[HSE06+BSE] Br1 Cd2 Cl1 F4 K2 in I4mm, tetragonal: BSE refractive index at 589 nm = 1.737
[HSE06+BSE] NaSrIrH6 in F-43m: BSE refractive index at 589 nm = 2.120
[HSE06+BSE] scandium gallium aluminum nitride ScGaAl2N4 in Pm, monoclinic: BSE refractive index at 589 nm = 2.432